Computed values

1. Sr7Nb6O21 in R-3, O 1s XPS peak, reference: IrO2, in space group 136: r2SCAN meta-GGA Fermi-referenced EB 530.55 eV, XPS binding energy shift 0.55 eV, initial-state CLS -0.27 eV, screening contribution to ΔEB 0.82 eV
2. InCdGaF6 in P312, ε_biax = +3.6% in the (0001) plane, all other strains zero: DFT (PBEsol) energy relative to the unstrained structure 16.21 meV atom⁻¹, mean in-plane stress σ∥ (positive = tensile) 3.993 GPa
3. zinc phosphate (Zn3(PO4)2) in P2_1/c: r2SCAN meta-GGA ΔHf -2.12 eV per atom; vs lab value: Zn3(PO4)2 (monoclinic): formation enthalpy -2900 kJ/mol
4. Au2In2Sb in P3m1: PET-OMAD-S (machine-learned potential) lowest optical-branch frequency at the BZ center (negative for an imaginary mode) 53.13 cm⁻¹
5. MnC4H4O4·4H2O in P-1: r²SCAN+U+rVV10 F_vib including zero-point energy at 50 K 204 meV atom⁻¹, F_vib including zero-point energy at 100 K 202 meV atom⁻¹, F_vib including zero-point energy at 200 K 196 meV atom⁻¹, F_vib including zero-point energy at 298 K 186 meV atom⁻¹, F_vib including zero-point energy at 600 K 132 meV atom⁻¹, F_vib including zero-point energy at 1000 K 22 meV atom⁻¹
6. MgB2O4 in Pbcn, at 300 K: r2SCAN meta-GGA Λ_median of heat-carrying phonons 6.2 nm, median group velocity vg of the heat carriers 3.8 km/s, median relaxation time τ of the heat carriers 1.9 ps
7. Mg5ZnIn8 in I-4: r2SCAN meta-GGA D_calc 5.47 g/cm³
8. zinc-blende AlSb(110) covered by orthorhombic PtGe2(101): r²SCAN+rVV10 minimum interfacial distance 2.43 Å